First-principles data

Compound & Symmetry & Case & Method & Result & experiment \\
\hline
Ag$_{2}$NaSbTe$_{4}$ & No. 123 & - & r²SCAN+rVV10 & mass density 6.75 g/cm3; cohesive energy (E$_{coh}$) 2.72 eV atom⁻¹; D(E$_{F}$) 0.518 per eV per atom & - \\
Sn & P6122 & - & GGA-PBE & mass density 4.98 g/cm3; cohesive energy (E$_{coh}$) 3.14 eV atom⁻¹ & Sn (I41/amd): cohesive energy 3.12 eV per atom (heats of formation); Sn (white tin (β, body-centred tetragonal), I41/amd): density 7.3 g/cm³ \\
diberyllium carbide & No. 225 & uniaxial strain ∥ [110]: -1.5% & GGA-PBEsol & mass density 2.512 g/cm3; mean nearest-neighbor separation 1.850 Å; shortest bond length from C to its first coordination sphere 1.850 Å; maximum first-shell C–neighbour separation r$_{max}$ 1.873 Å; average Poisson strain 0.154 % & unstrained Be2C (antifluorite, Fm-3m): density 2.43 g/cm³ \\
NiW$_{3}$B$_{3}$H & No. 63 & - & r²SCAN & mass density 14.29 g/cm3; decomposition energy ΔE$_{d}$ (compound minus competing phases) 200 meV atom⁻¹; cohesive energy (E$_{coh}$) 6.37 eV atom⁻¹; D(E$_{F}$) 0.38 per eV per atom & - \\
MnFeNi2Sb2 & P-4m2 & - & r²SCAN & mass density 7.71 g/cm3; decomposition energy ΔE$_{d}$ (compound minus competing phases) 48 meV atom⁻¹; cohesive energy (E$_{coh}$) 3.94 eV atom⁻¹; D(E$_{F}$) 0.45 per eV per atom & - \\
ullmannite-type IrSbSe & - & - & r²SCAN & mass density 10.80 g/cm3; cohesive energy (E$_{coh}$) 4.61 eV atom⁻¹ & density 11.04 g/cm³ (pyrite type, 298 K, ordered, X-ray density) \\
NaZn3AlS5 & Pmn21 & - & r²SCAN+rVV10 & mass density 3.35 g/cm3; decomposition energy ΔE$_{d}$ (compound minus competing phases) 23 meV atom⁻¹; cohesive energy (E$_{coh}$) 3.65 eV atom⁻¹ & - \\
GaRhLi$_{2}$ & No. 216 & - & GGA-PBE & mass density 5.75 g/cm3; decomposition energy ΔE$_{d}$ (compound minus competing phases) -102 meV atom⁻¹; cohesive energy (E$_{coh}$) 3.37 eV atom⁻¹; D(E$_{F}$) 0.34 per eV per atom & - \\
BeLi$_{6}$O$_{4}$ & No. 137 & - & r²SCAN & mass density 2.23 g/cm3; decomposition energy ΔE$_{d}$ (compound minus competing phases) 24 meV atom⁻¹; cohesive energy (E$_{coh}$) 4.38 eV atom⁻¹ & - \\
WCsIF$_{6}$ & No. 160 & - & r²SCAN & mass density 3.90 g/cm3; decomposition energy ΔE$_{d}$ (compound minus competing phases) 65 meV atom⁻¹; cohesive energy (E$_{coh}$) 4.29 eV atom⁻¹ & - \\
Cs$_{2}$GeH$_{6}$ & No. 225 & - & r²SCAN & mass density 3.590 g/cm3; mean nearest-neighbor separation 1.995 Å; lattice parameter along the a axis 8.606 Å; average distance from the H site to its first coordination shell 1.686 Å & - \\
huntite-type cerium scandium borate & - & - & GGA-PBE & mass density 3.74 g/cm3; decomposition energy ΔE$_{d}$ (compound minus competing phases) -9 meV atom⁻¹; cohesive energy (E$_{coh}$) 6.97 eV atom⁻¹ & - \\
cadmium(II) telluride & - & (001) in-plane biaxial strain of -1.5% & GGA-PBEsol & mass density 5.949 g/cm3; mean nearest-neighbor separation 2.793 Å; shortest bond length from Cd to its first coordination sphere 2.793 Å; maximum first-shell Cd–neighbour separation r$_{max}$ 2.793 Å; strain component in the direction normal to (001) 1.998 % & unstrained CdTe (cubic, F-43m): density 5.86 g/cm³ \\
AgPt$_{2}$Re & No. 166 & - & r²SCAN & mass density 18.41 g/cm3; decomposition energy ΔE$_{d}$ (compound minus competing phases) 129 meV atom⁻¹; cohesive energy (E$_{coh}$) 5.46 eV atom⁻¹; D(E$_{F}$) 0.90 per eV per atom & - \\
LuOHF$_{2}$ & No. 62 & - & GGA-PBE & mass density 7.06 g/cm3; decomposition energy ΔE$_{d}$ (compound minus competing phases) 103 meV atom⁻¹; cohesive energy (E$_{coh}$) 5.34 eV atom⁻¹ & - \\
AuK$_{2}$As & No. 63 & - & r²SCAN & mass density 4.92 g/cm3; decomposition energy ΔE$_{d}$ (compound minus competing phases) -56 meV atom⁻¹; cohesive energy (E$_{coh}$) 2.62 eV atom⁻¹ & - \\